Computed values

When tetragonal perovskite SnTiO3 (P4mm) is calculated with rVV10, the arithmetic mean of the Voigt and Reuss shear moduli is 38.37 GPa, the Hill-averaged Young's modulus is 97.84 GPa, the C11 is 178.7 GPa and the C12 is 86.21 GPa.